First-principles data

[r²SCAN] Ca4AgZn (space group #123): unscreened Drude plasma energy = 4.43 eV, minimum principal-axis bare plasma energy ħω_p,min = 4.29 eV, lowest-energy plasmon = 9.78 eV, plasmonic quality factor −ε_1/ε_2 at 633 nm = 2.2, solar absorptance α_s (opaque) = 27 %, T_vis of a 10 nm film = 60 %